r2SCAN meta-GGA predicts that V4O2NH (Pm, no. 6) has a density of 5.65 g/cm³, an energy above competing phases of 225 meV/atom, a cohesive energy of 5.29 eV/atom and a states at Fermi level of 0.28 per eV per atom. DFT (PBE) gives CsCl-type RhZr a density of 9.01 g/cm³, a cohesive energy of 6.72 eV/atom and a states at Fermi level of 0.99 per eV per atom. r2SCAN+rVV10 predicts that ArNi2O4 (R-3m) has a density of 3.63 g/cm³ and a cohesive energy of 3.81 eV/atom. r2SCAN+U gives MoFeO4Cl (P4/nmm, no. 129) a density of 3.51 g/cm³ and an energy above competing phases of -7 meV/atom. r2SCAN+rVV10 predicts that Mg2Rb2AsP (P4mm, no. 99) has a density of 3.31 g/cm³, an energy above competing phases of 2 meV/atom and a cohesive energy of 2.80 eV/atom. HSE06+D3 predicts that ZnKSb (P4/nmm, no. 129) has a density of 4.68 g/cm³. r2SCAN meta-GGA gives AgPd2H2 (P-3m1, no. 164) a density of 9.75 g/cm³, an energy above competing phases of 14 meV/atom and a states at Fermi level of 0.24 per eV per atom. r2SCAN+D3(BJ) gives AlB3As4 (Imm2, no. 44) a density of 4.743 g/cm³, a mean distance to the nearest neighbour of 2.081 Å, a lattice constant a of 3.509 Å, a lattice constant b of 24.66 Å, a lattice constant c of 5.812 Å and a mean distance from the As site to its first shell of neighbours of 2.063 Å. DFT (PBEsol) predicts that Pd2LuGe2 (I4/mmm, no. 139) has a density of 10.15 g/cm³ and a states at Fermi level of 0.50 per eV per atom. r2SCAN+rVV10 gives Al2Li2SeSCl4 (P1, no. 1) a density of 2.28 g/cm³, an energy above competing phases of 33 meV/atom and a cohesive energy of 3.87 eV/atom. r2SCAN meta-GGA predicts that CaTcO3 (Pnma) has a density of 5.33 g/cm³, an energy above competing phases of -56 meV/atom and a cohesive energy of 5.81 eV/atom. r2SCAN+U gives Co2O5SeCl (P2_1/m, no. 11) a density of 4.00 g/cm³ and an energy above competing phases of 103 meV/atom. r2SCAN meta-GGA gives LiAu(IO3)4 (C2) a density of 5.24 g/cm³, an energy above competing phases of 0 meV/atom and a cohesive energy of 2.88 eV/atom. r2SCAN+rVV10 predicts that Pd3Hg4Pb3 (Im-3m) has a density of 12.91 g/cm³, an energy above competing phases of 64 meV/atom, a cohesive energy of 2.68 eV/atom and a states at Fermi level of 0.38 per eV per atom. r2SCAN meta-GGA predicts that RuReV2 (Fm-3m, no. 225) has a density of 11.89 g/cm³, an energy above competing phases of 12 meV/atom, a cohesive energy of 6.16 eV/atom and a states at Fermi level of 0.76 per eV per atom. r2SCAN+rVV10 predicts that HfSCl (Pmmn, no. 59) has a density of 6.29 g/cm³, an energy above competing phases of 28 meV/atom, a cohesive energy of 5.60 eV/atom and a states at Fermi level of 0.33 per eV per atom.